| formula | symmetry | system | method | result |
|---|---|---|---|---|
| TiNbAlC | P63mc | spin-orbit: if heavy | r²SCAN with the coupling to phonons | electronic heat capacity coefficient calculated with r2SCAN, after any correction for spin-orbit interaction 3.53 mJ/(mol K²) |
| BaAuSn | Imm2, orthorhombic | - | Eliashberg theory (on r²SCAN's linear response, with PBEsol's spin-orbit correction) | electronic heat capacity coefficient calculated with r2SCAN, after any correction for spin-orbit interaction 2.44 mJ/(mol K²); anisotropic Eliashberg Tc with the r2SCAN functional (incl. SOC correction, if any) 0.0 K; λ_ep 0.29; isotropic Migdal–Eliashberg critical temperature 0.0 K; λ_ep⟨(ħω)²⟩ in r²SCAN, including any correction for spin–orbit coupling 34 meV²; Allen-Dynes logarithmic average frequency ω_ln (r2SCAN, any SOC correction included) 9.3 meV |
| Sc₂SbI₂ | R3̄m, rhombohedral | - | Eliashberg theory (on r²SCAN's linear response, with PBEsol's spin-orbit correction) | electronic heat capacity coefficient calculated with r2SCAN, after any correction for spin-orbit interaction 5.48 mJ/(mol K²); anisotropic Eliashberg Tc with the r2SCAN functional (incl. SOC correction, if any) 0.0 K; λ_ep 0.18; isotropic Migdal–Eliashberg critical temperature 0.0 K; λ_ep⟨(ħω)²⟩ in r²SCAN, including any correction for spin–orbit coupling 65 meV²; Allen-Dynes logarithmic average frequency ω_ln (r2SCAN, any SOC correction included) 15.4 meV |
| ScHfSi₂ | Amm2, orthorhombic | - | Eliashberg theory (on r²SCAN's linear response, with PBEsol's spin-orbit correction) | electronic heat capacity coefficient calculated with r2SCAN, after any correction for spin-orbit interaction 4.25 mJ/(mol K²); anisotropic Eliashberg Tc with the r2SCAN functional (incl. SOC correction, if any) 0.0 K; λ_ep 0.23; isotropic Migdal–Eliashberg critical temperature 0.0 K; λ_ep⟨(ħω)²⟩ in r²SCAN, including any correction for spin–orbit coupling 205 meV²; Allen-Dynes logarithmic average frequency ω_ln (r2SCAN, any SOC correction included) 23.5 meV |
| Sc₃SiSe₂ | Immm, orthorhombic | spin-orbit: if heavy | r²SCAN with the coupling to phonons | electronic heat capacity coefficient calculated with r2SCAN, after any correction for spin-orbit interaction 5.59 mJ/(mol K²) |
| Mg2ScO3 | Immm | - | r²SCAN with the coupling to phonons | electronic heat capacity coefficient calculated with r2SCAN, after any correction for spin-orbit interaction 3.31 mJ/(mol K²) |
| Mg₃B₅C | R32, rhombohedral | - | r²SCAN with the coupling to phonons | electronic heat capacity coefficient calculated with r2SCAN, after any correction for spin-orbit interaction 2.38 mJ/(mol K²) |
| HfTi₂Nb₄Mo | R3m, rhombohedral | - | Eliashberg theory (on r²SCAN's linear response, with PBEsol's spin-orbit correction) | electronic heat capacity coefficient calculated with r2SCAN, after any correction for spin-orbit interaction 62.64 mJ/(mol K²); anisotropic Eliashberg Tc with the r2SCAN functional (incl. SOC correction, if any) 16.5 K; λ_ep 1.41; isotropic Migdal–Eliashberg critical temperature 16.2 K; r2SCAN Fermi-surface spread of the superconducting gap Δ_k, including any spin-orbit correction 16 %; r2SCAN London penetration depth λ_L in the clean limit, including any SOC correction 75 nm |
| Mg3TaIr4 | P4/mmm | - | Eliashberg theory (on r²SCAN's linear response, with PBEsol's spin-orbit correction) | electronic heat capacity coefficient calculated with r2SCAN, after any correction for spin-orbit interaction 4.31 mJ/(mol K²); anisotropic Eliashberg Tc with the r2SCAN functional (incl. SOC correction, if any) 0.0 K; λ_ep 0.10; isotropic Migdal–Eliashberg critical temperature 0.0 K; λ_ep⟨(ħω)²⟩ in r²SCAN, including any correction for spin–orbit coupling 40 meV²; Allen-Dynes logarithmic average frequency ω_ln (r2SCAN, any SOC correction included) 15.4 meV |